DFT results

Q: What does r2SCAN with HSE06's shift give for melt-quenched amorphous Bi/Si-doped TiO2 (8 cation % Bi and 7 cation % Si) (remark: a learned potential made the glass)?
A: The computed Tauc gap is 3.993 eV and the RI at 633 nm is 2.345.

Task: estimate the r2SCAN with HSE06's shift result for amorphous Zr65La35 oxide (remark: a learned potential made the glass).
Answer: computed Tauc gap 5.181 eV and RI at 633 nm 2.138

Q: What does r2SCAN with HSE06's shift give for melt-quenched amorphous germanium-antimony-tellurium (25 at.% Ge, 40 at.% Sb and 35 at.% Te) (remark: a learned potential made the glass; this method failed a lab check: Tauc gap, between like materials)?
A: The computed Tauc gap is 0.268 eV.

Task: estimate the r2SCAN with HSE06's shift result for melt-quenched amorphous Hf23.2Al16.8O36.6N23.4 (remark: a learned potential made the glass).
Answer: computed Tauc gap 3.781 eV and RI at 633 nm 2.224

Q: What does r2SCAN with HSE06's shift give for melt-quenched amorphous Hf-La-O (cation ratio Hf:La = 64:36) (remark: a learned potential made the glass)?
A: The computed Tauc gap is 5.445 eV and the RI at 633 nm is 2.078.

Q: What does r2SCAN with HSE06's shift give for melt-quenched amorphous Si19.1B9.3Zr9O47.6N15 (remark: a learned potential made the glass)?
A: The computed Tauc gap is 4.418 eV and the RI at 633 nm is 1.791.

Task: estimate the r2SCAN with HSE06's shift result for melt-quenched amorphous germanium-arsenic-tellurium (15 at.% Ge, 16 at.% As and 69 at.% Te) (remark: a learned potential made the glass; this method failed a lab check: Tauc gap, between like materials).
Answer: computed Tauc gap 0.732 eV

Q: What does r2SCAN with HSE06's shift give for amorphous Si65Al30Ca5 oxynitride with 52% N (remark: a learned potential made the glass)?
A: The computed Tauc gap is 4.985 eV and the RI at 633 nm is 1.823.

Task: estimate the r2SCAN with HSE06's shift result for melt-quenched amorphous Si24.2Ca19O35.8N21 (remark: a learned potential made the glass).
Answer: computed Tauc gap 4.998 eV and RI at 633 nm 1.806

Q: What does r2SCAN with HSE06's shift give for melt-quenched amorphous Si39.3O24.9N35.8 (remark: a learned potential made the glass)?
A: The computed Tauc gap is 4.65 eV and the RI at 633 nm is 1.810.

Q: What does r2SCAN with HSE06's shift give for melt-quenched amorphous B-Si-O (cation ratio B:Si = 64:36) (remark: a learned potential made the glass)?
A: The computed Tauc gap is 8.086 eV and the RI at 633 nm is 1.471.

Q: What does r2SCAN with HSE06's shift give for amorphous Al57B35Si8 oxide (remark: a learned potential made the glass)?
A: The computed Tauc gap is 6.600 eV and the RI at 633 nm is 1.603.